Simulation summary

We ran r²SCAN, harmonic, at constant volume on Dy2Zr2N3 (C2/m) and found that its harmonic heat capacity at 298 K by r2SCAN is 146.3 J/(mol K).
We ran r²SCAN+rVV10, harmonic, at constant volume on AgI (F-43m) (element: Ag) and found that its harmonic heat capacity at 298 K by r2SCAN is 49.2 J/(mol K). Experiment gives it a heat capacity of 54.4 J/(mol K) (zincblende, 300 K).
We ran r²SCAN, harmonic, at constant volume on Ag2InTe3 (Cc) and found that its harmonic heat capacity at 298 K by r2SCAN is 146.4 J/(mol K).
We ran r²SCAN+rVV10, harmonic, at constant volume on ordered GaSb0.5As0.5 (I-42d) and found that its harmonic heat capacity at 298 K by r2SCAN is 47.0 J/(mol K).
When SnMo2O8 (C2/m) is calculated with r²SCAN+rVV10, harmonic, at constant volume, the harmonic heat capacity at 298 K by r2SCAN is 200 J/(mol K).
When TiOS (I4/m) is calculated with r²SCAN+rVV10, harmonic, at constant volume, the harmonic heat capacity at 298 K by r2SCAN is 61.5 J/(mol K).
We ran r²SCAN, harmonic, at constant volume on LiLa2AuO6 (P21/c) (element: Au) and found that its harmonic heat capacity at 298 K by r2SCAN is 200 J/(mol K).
We ran r²SCAN+rVV10, harmonic, at constant volume on In3Se2 (R-3m) and found that its harmonic heat capacity at 298 K by r2SCAN is 122.5 J/(mol K).
We ran r²SCAN, harmonic, at constant volume on LiTi3O6 (C2/m) and found that its harmonic heat capacity at 298 K by r2SCAN is 187 J/(mol K).
When B13As3 (P1) is calculated with r²SCAN+rVV10, harmonic, at constant volume, the harmonic heat capacity at 298 K by r2SCAN is 208 J/(mol K).
We ran r²SCAN, harmonic, at constant volume on CuCd2AlS4 (Cm) and found that its harmonic heat capacity at 298 K by r2SCAN is 180.0 J/(mol K).
We ran r²SCAN, harmonic, at constant volume on Hf3GeO8 (I-42m) and found that its harmonic heat capacity at 298 K by r2SCAN is 220 J/(mol K).
When BaZnOSe (Cmcm) is calculated with r²SCAN, harmonic, at constant volume, the harmonic heat capacity at 298 K by r2SCAN is 92.0 J/(mol K).
When NbTe3 (Cmcm) is calculated with r²SCAN+D4, harmonic, at constant volume, the harmonic heat capacity at 298 K by r2SCAN is 96.4 J/(mol K).
When InB3O6 (C2) is calculated with r²SCAN, harmonic, at constant volume, the harmonic heat capacity at 298 K by r2SCAN is 138 J/(mol K).
We ran r²SCAN+rVV10, harmonic, at constant volume on SrBC2 (P21/c) and found that its harmonic heat capacity at 298 K by r2SCAN is 65.2 J/(mol K).